At the MACE-MPA-0 (machine-learned potential) level, Cu6InO8 [Fm-3m] shows a unit cell volume (60 atoms) of 806.1 Å³ and a volume per atom of 13.44 Å³.
At the PBEsol level, PdTe₂ [P3̄m1] shows a cell volume V of 71.68 Å³ and a number of formula units Z of 1.
According to r²SCAN, Mo₃CrN₄ [P3̄m1] (remark: doubtful) has a volume of the unit cell (8 atoms) of 76.36 Å³.
At the PET-OMAD-S (machine-learned potential) level, BaCu₂PAs [P4mm] shows a conventional cell volume of 116.0 Å³ and a number of formula units Z of 1.